We ran hybrid DFT (HSE06) on Ti8O13 in R-3, no. 148 and found that its conventional cell volume (hexagonal axes, Z = 3) is 749.1 Å³ and its volume per atom is 11.89 Å³.
When CaRe2Ru2B4 in P-4, no. 81 is calculated with DFT (PBE), the conventional cell volume (Z = 2) is 229.0 Å³.
When WRu3Al2 in Cmmm, no. 65 is calculated with DFT (r2SCAN), the conventional cell volume (Z = 2) is 166.7 Å³.
We ran DFT (r2SCAN) on ScPt3B in Pm-3m, no. 221 and found that its conventional cell volume (Z = 1) is 75.80 Å³ and its volume per atom is 15.16 Å³.
We ran hybrid DFT (HSE06) on MnFe2PtNi4 in Amm2, no. 38 and found that its conventional cell volume (16 atoms) is 199.1 Å³ and its volume per atom is 12.44 Å³.
We ran DFT (r2SCAN) on RbNb2WRe3Te6 in Pm, no. 6 and found that its conventional cell volume is 395.8 Å³, its number of formula units Z is 1 and its volume per atom is 30.45 Å³.
When AlGaSi2O6 in P31m, no. 157 is calculated with DFT (PBEsol), the conventional cell volume is 114.2 Å³ and the number of formula units Z is 1.
We ran r2SCAN+U+rVV10 on RbTlFeCl4 in P-1, no. 2 and found that its conventional cell volume is 407.4 Å³ and its number of atoms in the cell is 14.